First-principles data

According to r2SCAN meta-GGA, ZrPd6Cu in P4/mmm has a ratio of the second-largest to the largest principal plasma energy of 1, an α_sol (flat surface) of 41 %, a visible light transmission (VLT) at 200 nm film thickness of 0.00 %, a plasmonic FOM (−Re ε/Im ε) at 555 nm of 0.00, a power reflection coefficient at 555 nm of 57 % and a ΔR between polarizations at 555 nm of 4 points.
At the r2SCAN meta-GGA level, orthorhombic BaRh3Ge2 in Imma, orthorhombic shows a ħω_p of 3.72 eV, a v_F,rms of 5.57 ×10⁵ m/s, an interconnect figure of merit ρλ of 20.9 ×10⁻¹⁶ Ω m², a plasma frequency along the direction where it is lowest of 2.44 eV, a maximum plasma frequency of 5.41 eV and an electrical resistivity times electron mean free path (ρ·λ) for transport along the best axis of 10.4 ×10⁻¹⁶ Ω m².
At the r2SCAN+U level, Na3Fe(CO3)(PO4) in P21/m shows a formation energy from the elements of -2.16 eV atom⁻¹.
According to r2SCAN meta-GGA, ScIn3S6 in P21/m has a conduction-band effective mass along the [10−1] axis of 0.70 m0, an electron effective mass along [010] of 1.5 m0 and a m_e* (2° from [101]) of 3.0 m0.